DFT results

Task: estimate the r2SCAN result for Sr5CoP4 (P21/m, monoclinic).
Answer: mean atomic volume 27.6 Å³ per atom

Task: estimate the r2SCAN+SOC result for TmAgSi (P-62m, hexagonal) (remark: The undoped crystal's own electrons and holes change the coefficient by 10 μV/K or more up to 10²¹ per cm³ at 300 K, up to 10²¹ at 600 K and up to 10²¹ at 900 K, and the second set's often at heavier doping and lower temperature too. Those values, of which some even have their sign reversed, hang on the overlap, and on giving electrons and holes the same relaxation time. r2SCAN can close a real gap. In the DFT code and without spin-orbit coupling, HSE06 gives these bands no gap).
Answer: S_undoped(300 K) with DOS scattering -24 μV K⁻¹, S_undoped(600 K) with DOS scattering -32 μV K⁻¹ and S_undoped(900 K) with DOS scattering -31 μV K⁻¹